DFT results

TaN (space group No. 186) by DFT-r2SCAN -> volume of the unit cell 52.00 Å³, number of formula units Z 2, volume per atom 13.00 Å³
IrGa (space group No. 194) by DFT (LDA) -> unit cell volume 61.72 Å³, number of atoms in the cell 4
Sn2Cd3Hg3Se2Te6 (space group No. 1) by MACE-MPA-0 (machine-learned potential) -> unit cell volume 551.6 Å³, number of formula units Z 1, volume per atom 34.47 Å³
TaNi2Si2 (space group No. 139) by AM05 -> volume of the unit cell (Z = 2) 125.3 Å³
Mo2C (space group No. 140) by SevenNet-l3i5 (machine-learned potential) -> cell volume V (Z = 4) 142.0 Å³
Ir2TiGa (space group No. 225) by HSEsol -> unit cell volume 224.0 Å³, number of formula units Z 4
Tl2CdO2 (space group No. 186) by DFT-r2SCAN -> cell volume V (10 atoms) 191.4 Å³, volume per atom 19.14 Å³
Ag2InGe (space group F-43m) by DFT-r2SCAN -> unit cell volume 314.6 Å³, number of atoms in the cell 16
AlSn2Bi (space group No. 166) by r²SCAN+rVV10 -> conventional cell volume (hexagonal axes) 324.5 Å³, number of atoms in the cell 12, volume per atom 27.04 Å³
Sc6Zr2O (space group No. 12) by DFT-r2SCAN -> volume of the conventional unit cell (Z = 2) 383.6 Å³
GaP by r²SCAN+D3(BJ) -> volume of the unit cell (8 atoms) 162.4 Å³, volume per atom 20.30 Å³
La2Fe2GaGe2Si (space group No. 1) by DFT-r2SCAN -> volume of the conventional unit cell (Z = 1) 158.1 Å³, volume per atom 19.76 Å³